DFT results

DFT-r2SCAN predicts that Ti6AsN4 (space group Cmcm) has an E above hull of 49 meV per atom, a cohesive energy of 6.20 eV/atom, a N(E_F) of 0.49 per eV per atom, a Sommerfeld parameter γ from the bare DOS at E_F of 12.8 mJ/(mol K²) and a crystal density of 5.61 g/cm3.
DFT-r2SCAN gives EuAgTiO4 (space group Pbcm) an E above hull of 92 meV per atom, a cohesive energy of 5.58 eV/atom, a N(E_F) of 0.04 per eV per atom, a Sommerfeld parameter γ from the bare DOS at E_F of 0.70 mJ/(mol K²) and a crystal density of 6.87 g/cm3.
DFT-r2SCAN predicts that La2AgSn8 (space group P4/mmm) has an E above hull of 98 meV per atom, a cohesive energy of 3.67 eV/atom, a N(E_F) of 0.48 per eV per atom, a Sommerfeld parameter γ from the bare DOS at E_F of 12.5 mJ/(mol K²), a crystal density of 7.35 g/cm3 and an E_form (SOC) of -0.317 eV/atom.
DFT-r2SCAN gives SrZn2Sn2 (space group P2_1/m) an E above hull of 0.0 meV per atom, a cohesive energy of 2.65 eV/atom, a N(E_F) of 0.18 per eV per atom, a Sommerfeld parameter γ from the bare DOS at E_F of 2.10 mJ/(mol K²), a crystal density of 6.23 g/cm3 and an E_form (SOC) of -0.401 eV/atom.
DFT-r2SCAN gives Nb3Ir2Pt (space group P4/mmm) an E above hull of 0.0 meV per atom, a cohesive energy of 7.17 eV/atom, a N(E_F) of 0.79 per eV per atom, a Sommerfeld parameter γ from the bare DOS at E_F of 11.22 mJ/(mol K²), a crystal density of 14.88 g/cm3 and an E_form (SOC) of -0.629 eV/atom.
r2SCAN+rVV10 predicts that La6CP2Se3 (space group C2/m) has an E above hull of 28 meV per atom, a cohesive energy of 5.85 eV/atom, a N(E_F) of 0.35 per eV per atom, a Sommerfeld parameter γ from the bare DOS at E_F of 10.0 mJ/(mol K²) and a crystal density of 5.90 g/cm3.
DFT-r2SCAN gives ErCd3 (space group Cmcm) an E above hull of 0.0 meV per atom, a N(E_F) of 0.41 per eV per atom, a Sommerfeld parameter γ from the bare DOS at E_F of 3.84 mJ/(mol K²) and a crystal density of 9.19 g/cm3.
r2SCAN+rVV10 gives MnTaTe5 (space group Cmcm) an E above hull of 22 meV per atom, a cohesive energy of 3.83 eV/atom, a N(E_F) of 0.20 per eV per atom, a Sommerfeld parameter γ from the bare DOS at E_F of 3.29 mJ/(mol K²), a crystal density of 7.40 g/cm3 and an E_form (SOC) of -0.348 eV/atom.
DFT-r2SCAN gives Ca2Pt2Au (space group Immm) an E above hull of 10 meV per atom, a cohesive energy of 4.74 eV/atom, a N(E_F) of 0.33 per eV per atom, a Sommerfeld parameter γ from the bare DOS at E_F of 3.85 mJ/(mol K²), a crystal density of 10.34 g/cm3 and an E_form (SOC) of -0.920 eV/atom.
DFT-r2SCAN gives Ag4In5Ga (space group C2/m) an E above hull of 84 meV per atom, a cohesive energy of 2.60 eV/atom, a N(E_F) of 0.35 per eV per atom, a Sommerfeld parameter γ from the bare DOS at E_F of 8.1 mJ/(mol K²) and a crystal density of 8.23 g/cm3.
DFT-r2SCAN gives Ca3LaPd2 (space group Pmc2_1) an E above hull of 58 meV per atom, a cohesive energy of 3.57 eV/atom, a N(E_F) of 0.75 per eV per atom, a Sommerfeld parameter γ from the bare DOS at E_F of 10.56 mJ/(mol K²) and a crystal density of 4.70 g/cm3.
DFT-r2SCAN predicts that Ta6NbPd (space group Cmmm) has an E above hull of 55 meV per atom, a cohesive energy of 7.34 eV/atom, a N(E_F) of 0.82 per eV per atom, a Sommerfeld parameter γ from the bare DOS at E_F of 15.44 mJ/(mol K²), a crystal density of 15.26 g/cm3 and an E_form (SOC) of -0.056 eV/atom.